Computed values

crystal, space group, functional, result
Sn13Ru4Ce3, Pm-3n, r2SCAN, N(E_F) with SOC 0.48 per eV per atom
Sc4MgPtCu2, R-3m, r2SCAN, N(E_F) with SOC 0.67 per eV per atom; E_coh with spin-orbit coupling 4.31 eV per atom
Pa2CeLiSe4, P2/m, r2SCAN, N(E_F) with SOC 0.76 per eV per atom
Pt3Li2B, P4332, r2SCAN, N(E_F) with SOC 0.35 per eV per atom; E_coh with spin-orbit coupling 4.71 eV per atom
LaIrPtAl5, Imm2, r2SCAN, N(E_F) with SOC 0.32 per eV per atom; E_coh with spin-orbit coupling 5.08 eV per atom
LiPuIr, P4/nmm, r2SCAN, N(E_F) with SOC 0.88 per eV per atom
Zr4Bi3, I-43d, r2SCAN, N(E_F) with SOC 0.84 per eV per atom
ZnIrZr2, P21/m, r2SCAN, N(E_F) with SOC 0.43 per eV per atom; E_coh with spin-orbit coupling 5.45 eV per atom
Tl2In3Br8, C2/m, r2SCAN+rVV10, N(E_F) with SOC 0.21 per eV per atom
Ba2BiZnO5, Cmc21, r2SCAN, N(E_F) with SOC 0.16 per eV per atom
Au3Y2La, P4/mmm, r2SCAN, N(E_F) with SOC 0.61 per eV per atom
Sn2ZnPt2RhY3, Amm2, r2SCAN, N(E_F) with SOC 0.60 per eV per atom
Ir4Ni3V2, C2/m, r2SCAN, N(E_F) with SOC 0.97 per eV per atom; E_coh with spin-orbit coupling 5.72 eV per atom
VPtTe4, P2/m, r2SCAN+rVV10, N(E_F) with SOC 0.42 per eV per atom
SnInHf6, P4/mmm, r2SCAN, N(E_F) with SOC 0.73 per eV per atom
Ta2VTe2Se4, P3m1, r2SCAN+rVV10, N(E_F) with SOC 0.37 per eV per atom